First-principles data

formula & symmetry & theory & remark & average high-frequency dielectric constant & average κ$_{L}$ at 300 K [W/mK] & 300 K lattice thermal conductivity (LTC) transverse to the c axis [W/mK] & mean κ$_{lat}$ of the monoisotopic crystal at T = 300 K [W/mK] & directionally averaged long-wavelength refractive index \\
\hline
AlGa$_{2}$P$_{2}$N & I-4m2 & PBEsol & doubtful & 10.59 & 22.79 & 25.17 & 23.24 & 3.254 \\